We ran r2SCAN meta-GGA on the (001) facet of tetragonal Ru₂EuGe₂ (I4/mmm, #139) (outermost layer a half layer of Eu, subsurface Ge) and found that its site-projected magnetic moment of the outermost Eu atoms is 6.83 μB.
We ran r2SCAN meta-GGA on the (001) facet of orthorhombic MnNbP (Pnma, #62) (outermost layer Nb, subsurface P) and found that its site-projected magnetic moment of the outermost Mn atoms is 3.20 μB.
When the (0001) surface of NiTi3S6 (R-3) (ending in half a plane of Ni over 3 S) is calculated with r2SCAN meta-GGA, the site-projected magnetic moment of the outermost Ni atoms is 0.14 μB and the site-projected magnetic moment of the outermost Ti atoms is 0.10 μB.
We ran r²SCAN+U on the (011) facet of orthorhombic sodium iron trifluoride (NaFeF₃) (Cmcm, #63) (outermost layer F, subsurface F and F) and found that its site-projected magnetic moment of the outermost Fe atoms is 3.38 μB.
When the (103) facet of tetragonal Cu₂CeGe₂ (I4/mmm, #139) (outermost layer Cu, subsurface Ge) is calculated with r2SCAN meta-GGA, the site-projected magnetic moment of the outermost Ce atoms is 0.92 μB.
When the (111) surface of NpP (Fm-3m) (ending in half a plane of P over Np) is calculated with r2SCAN meta-GGA, the site-projected magnetic moment of the outermost Np atoms is 3.46 μB.
When the (010) facet of orthorhombic IrIn₂BiO₈ (Cmmm, #65) (outermost layer 2 O, subsurface BiIn₂IrO₄) is calculated with r2SCAN meta-GGA, the site-projected magnetic moment of the outermost Ir atoms is 0.78 μB.
We ran r²SCAN+U on the (0001) facet of rhombohedral ferric sulphate (Fe₂(SO₄)₃) (R-3, #148) (outermost layer Fe, subsurface 3 O) and found that its site-projected magnetic moment of the outermost Fe atoms is 3.65 μB.